Simulation summary

compound; symmetry; system; method; remark; electronic heat capacity coefficient [mJ/(mol K²)]
FeCo2Al3; I4/mmm; -; PBEsol+DMFT; -; 8.028
Al2Fe3Ge; P-3m1, trigonal; -; PBEsol+DMFT; -; 23.766
Fe3Sn3V2; Pmmm, orthorhombic; lattice fixed to that of Mn2Fe3Sn3; PBEsol+DMFT; -; 123.36
Mn3Co3Ni; I4mm; -; PBEsol+DMFT; not the ground state; 45.997
C6Mn23; Fm-3m, cubic; at 6 GPa; PBEsol+DMFT; -; 155.50
FeIr7; Fm-3m, cubic; at 5 GPa; PBEsol+DMFT; not the ground state; 27.584
IrRhIn2; Fm-3m; (110) surface, 9.1 Å film; PBEsol+DMFT; -; 5.844
AuNi4Sc; F-43m, cubic; -; PBEsol+DMFT; -; 25.206
Pb2SnNb3O9; Cmmm; +2.25% shear strain between [100] and [001]; PBEsol+DMFT; -; 16.86
Co2Pt3; R-3m, rhombohedral; lattice fixed to that of Ir2Pt3; PBEsol+DMFT; -; 122.20
Ti2BiSb3; Fmm2; -0.5% biaxial strain in the (001) plane; PBEsol+DMFT; -; 4.638
GeNNiSr(100) slab; P4/nmm, tetragonal; thickness t = 3.8 Å; PBEsol+DMFT; -; 2.932